Computed values

r²SCAN+SOC predicts that electron carriers in AgInTeS$_4$ (Imma) (remark: The undoped crystal's own electrons and holes change the coefficient by 10 μV/K or more up to 10¹⁸ per cm³ at 900 K, and the second set's often at heavier doping and lower temperature too. Those values hang on the gap, and on giving electrons and holes the same relaxation time. r2SCAN usually makes a gap too narrow. HSE06 gives these bands a gap of 1.16 eV) has a thermopower at room temperature for a doping level of 1e+18 cm⁻³ of -409 μV/K, a thermopower at room temperature for a doping level of 1e+19 cm⁻³ of -219 μV/K, a thermopower at room temperature for a doping level of 1e+20 cm⁻³ of -76 μV/K and a thermopower at room temperature for a doping level of 1e+21 cm⁻³ of -20 μV/K.
r²SCAN gives Y$_2$HfPt$_9$ (P4/mmm) a ΔH$_f$ of -1.10 eV per atom.
r²SCAN gives Mg$_3$Ta$_6$O$_{11}$ (P$\bar{3}$m1) an ε$_s$ of 11.9.
r²SCAN predicts that Sr$_2$GaAl$_2$ (C2/m) has a real relative permittivity (n² − k²) at 633 nm of -1.5 and an imaginary part of the dielectric function at 633 nm of 14.
r²SCAN+rVV10 with HSE06 band edges predicts that Br$_{Se}$ in gallium monoselenide (P$\bar{6}$m2) (Wyckoff position 2g (0, 0, 0.35)) has a number of unpaired electrons per defect of charge +1 of 0.00, a number of unpaired electrons per defect of charge 0 of 1 and a number of unpaired electrons per defect of charge -1 of 0.00.
r²SCAN gives Cu$_2$CdSnTe$_2$S$_2$ (Fmm2) a shear elastic modulus of 22 GPa and a modulus of elasticity of 58 GPa.
r²SCAN+rVV10 gives Ca$_4$Te$_3$S (P4/mmm) a magnetic moment of 0.00 μ_B/atom.
r²SCAN gives MoPd4Pt4 (I4/mmm) an average volume per atom of 15.0 Å³/atom.
r²SCAN predicts that Y$_6$C$_2$NS$_3$ (C2/m) has an Im ε$_{inter}$ at ħω = 3 eV of 4.3 and an Im ε$_{inter}$ at ħω = 5 eV of 6.1.
r²SCAN+rVV10 predicts that Rb2U3SnS8 (R3m) has an in-plane (ab) hole effective mass of 7.6 m_e.
r²SCAN+U predicts that CsV(SO4)2 (R-3) has a calculated energy gap of 1.61 eV.
HISS+SOC predicts that GaAlIn2Sb4 (Cm) has an average volume per atom of 31.4 Å³/atom.